First-principles data

r²SCAN predicts that calcium zinc oxide (Ca3ZnO4) (#31) has a 44 component of the elastic stiffness tensor in Voigt notation of 57.0 GPa, a 55 component of the elastic stiffness tensor in Voigt notation of 57.7 GPa and a 66 component of the elastic stiffness tensor in Voigt notation of 11.4 GPa. r²SCAN predicts that the Ti-W compound Ti3W (#11) has a 11 component of the elastic stiffness tensor in Voigt notation of 178 GPa, a 12 component of the elastic stiffness tensor in Voigt notation of 114 GPa, a 13 component of the elastic stiffness tensor in Voigt notation of 103 GPa, a 22 component of the elastic stiffness tensor in Voigt notation of 221 GPa, a 23 component of the elastic stiffness tensor in Voigt notation of 103 GPa and a 33 component of the elastic stiffness tensor in Voigt notation of 202 GPa. r²SCAN predicts that Ir2Ba2As2N (#2) has a 11 component of the elastic stiffness tensor in Voigt notation of 109 GPa, a 12 component of the elastic stiffness tensor in Voigt notation of 57.0 GPa, a 13 component of the elastic stiffness tensor in Voigt notation of 62.6 GPa, a 22 component of the elastic stiffness tensor in Voigt notation of 150 GPa, a 23 component of the elastic stiffness tensor in Voigt notation of 41.5 GPa and a 33 component of the elastic stiffness tensor in Voigt notation of 95.8 GPa. r²SCAN predicts that Rb2Be2Si2O7 (Pnn2) has a 44 component of the elastic stiffness tensor in Voigt notation of 8.0 GPa, a 55 component of the elastic stiffness tensor in Voigt notation of 63.9 GPa and a 66 component of the elastic stiffness tensor in Voigt notation of 8.3 GPa. r2SCAN+rVV10 predicts that barium platinum antimonide (BaPt2Sb) (#166) has a 11 component of the elastic stiffness tensor in Voigt notation of 150 GPa, a 12 component of the elastic stiffness tensor in Voigt notation of 81.3 GPa, a 13 component of the elastic stiffness tensor in Voigt notation of 42.9 GPa, a 33 component of the elastic stiffness tensor in Voigt notation of 100 GPa, a 44 component of the elastic stiffness tensor in Voigt notation of 19.0 GPa and a 14 component of the elastic stiffness tensor in Voigt notation of -3.1 GPa. r2SCAN+rVV10 predicts that platinum vanadium sulfide (Pt2VS6) (#2) has a 11 component of the elastic stiffness tensor in Voigt notation of 39.7 GPa, a 12 component of the elastic stiffness tensor in Voigt notation of 27.1 GPa, a 13 component of the elastic stiffness tensor in Voigt notation of 20.1 GPa, a 22 component of the elastic stiffness tensor in Voigt notation of 132 GPa, a 23 component of the elastic stiffness tensor in Voigt notation of 38.4 GPa and a 33 component of the elastic stiffness tensor in Voigt notation of 141 GPa. r²SCAN predicts that barium copper rhodium fluoride (Ba2Cu2RhF12) (#2) has a 44 component of the elastic stiffness tensor in Voigt notation of 30.7 GPa, a 55 component of the elastic stiffness tensor in Voigt notation of 34.8 GPa, a 66 component of the elastic stiffness tensor in Voigt notation of 24.5 GPa, a 14 component of the elastic stiffness tensor in Voigt notation of -1.4 GPa, a 15 component of the elastic stiffness tensor in Voigt notation of 8.7 GPa and a 16 component of the elastic stiffness tensor in Voigt notation of 2.2 GPa. r²SCAN predicts that potassium protactinium fluoride (K2PaF7) (#15) has a 46 component of the elastic stiffness tensor in Voigt notation of -1.0 GPa. r²SCAN gives ZnAg2SiO4 (#7) a 46 component of the elastic stiffness tensor in Voigt notation of -1.5 GPa. r²SCAN gives scandium tin antimonide (Sc2SnSb) (#63) a 44 component of the elastic stiffness tensor in Voigt notation of 18.8 GPa, a 55 component of the elastic stiffness tensor in Voigt notation of 71.6 GPa and a 66 component of the elastic stiffness tensor in Voigt notation of 30.0 GPa. r²SCAN gives hafnium niobium gallium carbide (HfNb3Ga2C2) (#156) a 11 component of the elastic stiffness tensor in Voigt notation of 323 GPa, a 12 component of the elastic stiffness tensor in Voigt notation of 99.0 GPa, a 13 component of the elastic stiffness tensor in Voigt notation of 122 GPa, a 33 component of the elastic stiffness tensor in Voigt notation of 287 GPa, a 44 component of the elastic stiffness tensor in Voigt notation of 130 GPa and a 14 component of the elastic stiffness tensor in Voigt notation of 0.9 GPa. r²SCAN predicts that ZnSe2O5 (#60) has a 44 component of the elastic stiffness tensor in Voigt notation of 29.0 GPa, a 55 component of the elastic stiffness tensor in Voigt notation of 42.4 GPa and a 66 component of the elastic stiffness tensor in Voigt notation of 31.7 GPa. r²SCAN predicts that the Sc-Mg-Fe compound Sc3MgFe2 (#123) has a 11 component of the elastic stiffness tensor in Voigt notation of 126 GPa, a 12 component of the elastic stiffness tensor in Voigt notation of 49.8 GPa, a 13 component of the elastic stiffness tensor in Voigt notation of 39.7 GPa, a 33 component of the elastic stiffness tensor in Voigt notation of 90.5 GPa, a 44 component of the elastic stiffness tensor in Voigt notation of 44.2 GPa and a 66 component of the elastic stiffness tensor in Voigt notation of 49.6 GPa. r2SCAN+rVV10 gives C12H13N3O3 (#2) a 24 component of the elastic stiffness tensor in Voigt notation of -7.2 GPa, a 25 component of the elastic stiffness tensor in Voigt notation of -1.4 GPa, a 26 component of the elastic stiffness tensor in Voigt notation of 2.3 GPa, a 34 component of the elastic stiffness tensor in Voigt notation of -8.8 GPa, a 35 component of the elastic stiffness tensor in Voigt notation of 0.4 GPa and a 36 component of the elastic stiffness tensor in Voigt notation of 1.4 GPa. r2SCAN+rVV10 gives C22H28N6O8Zn (P-1) a 44 component of the elastic stiffness tensor in Voigt notation of 5.1 GPa, a 55 component of the elastic stiffness tensor in Voigt notation of 23.3 GPa, a 66 component of the elastic stiffness tensor in Voigt notation of 10.6 GPa, a 14 component of the elastic stiffness tensor in Voigt notation of -0.3 GPa, a 15 component of the elastic stiffness tensor in Voigt notation of 4.5 GPa and a 16 component of the elastic stiffness tensor in Voigt notation of -9.8 GPa. r2SCAN+rVV10 predicts that C15H22O (#4) has a 11 component of the elastic stiffness tensor in Voigt notation of 15.1 GPa, a 12 component of the elastic stiffness tensor in Voigt notation of 8.1 GPa, a 13 component of the elastic stiffness tensor in Voigt notation of 7.3 GPa, a 22 component of the elastic stiffness tensor in Voigt notation of 18.8 GPa, a 23 component of the elastic stiffness tensor in Voigt notation of 11.1 GPa and a 33 component of the elastic stiffness tensor in Voigt notation of 24.4 GPa.